Simulation summary

Within harmonic phonons (r2SCAN+U, with PBEsol+U's Born charges), Na2UF6 in P-3 is found to have a vibrational entropy at 298 K by r2SCAN+U of 243.9 J/(mol K), a harmonic heat capacity at 298 K by r2SCAN+U of 198.9 J/(mol K), a lowest phonon among the waves that double the cell (negative if imaginary) by r2SCAN+U of 33 cm⁻¹, a ratio of the lowest phonon gap's upper edge to its lower (1 if there is no gap) by r2SCAN+U of 1.07, a highest phonon at Γ without the LO shift by r2SCAN+U of 498 cm⁻¹ and a most imaginary phonon (negative, or 0 if there is none) by r2SCAN+U of 0 cm⁻¹.
Within r2SCAN, InLuSi₂O₇ in C2 is found to have a mean linear thermal expansion coefficient at 300 K of 1.885 10⁻⁶/K, a mean Grüneisen parameter at 300 K of 0.393, a heat capacity at constant pressure at 300 K of 186.8 J/(mol K) and an entropy at 298.15 K of 186.4 J/(mol K).
Within r2SCAN+rVV10, glassy Ge₂₄Si₁₀Te₂₅Se₄₁ (remark: a learned potential made the glass) is found to have a vibrational entropy at 300 K of 4.91 k_B per atom and a zero-point energy of 28.8 meV/atom.
MgZn3Ga in P21/m was studied in r2SCAN, where its energy above hull equals 70 meV/atom, its cohesive energy equals 1.83 eV/atom, its states at Fermi level equals 0.22 per eV per atom, its unenhanced Sommerfeld coefficient equals 2.60 mJ/(mol K²) and its density equals 5.75 g/cm³.